Computed values

[r2SCAN+rVV10] TlIn₇P₈ (P-42m): volume of the conventional unit cell (Z = 1) = 410.9 Å³
[HSE06] MgAgSe₂O₆ (C2/m): conventional cell volume = 299.6 Å³, number of atoms in the cell = 20
[PET-OMAD-S (machine-learned potential)] PbSiGe₂ (P3m1): cell volume (12 atoms) = 312.3 Å³
[r2SCAN+rVV10] AgMg₂InSe₄ (Cm): volume of the conventional unit cell (Z = 2) = 427.5 Å³
[r2SCAN] KGdF₄ (P-6): volume of the unit cell (Z = 3) = 252.2 Å³, volume per atom = 14.01 Å³
[r2SCAN] YCoNi₂ (R-3m): cell volume (hexagonal axes) = 516.6 Å³, number of formula units Z = 9
[PET-OMat-S (machine-learned potential)] SrCaSn (Pnma): unit-cell volume = 424.0 Å³, number of formula units Z = 4
[r2SCAN] BaCa₃O₁₂ (C2): unit cell volume = 428.3 Å³, number of formula units Z = 2, volume per atom = 13.38 Å³
[r2SCAN+rVV10] Ga₃AlN₄ (Pm): cell volume = 88.56 Å³, number of atoms in the cell = 8
[r2SCAN+SOC] TiVMo₂N₄ (P-6m2): volume of the unit cell (Z = 1) = 76.02 Å³, volume per atom = 9.502 Å³
[vdW-DF3-opt2] Sr3Ca2Bi2O2 (P-4m2): volume of the unit cell (9 atoms) = 239.5 Å³
[r2SCAN] HgF₂ (mercuric fluoride) (P4/mmm): unit cell volume (18 atoms) = 262.8 Å³
[SevenNet-0 (machine-learned potential)] CsLi₂I₃ (P-4m2): volume of the conventional unit cell (6 atoms) = 235.7 Å³
[r2SCAN] Pb₂MnO₃ (P-3m1): volume of the unit cell (Z = 1) = 88.46 Å³
[r2SCAN] LaRu₃Si₂ (P6/mmm): unit-cell volume = 100.3 Å³, number of atoms in the cell = 6
[PBEsol] Ag2Cu3CoSn2 (Pm): volume of the unit cell (8 atoms) = 119.5 Å³, volume per atom = 14.94 Å³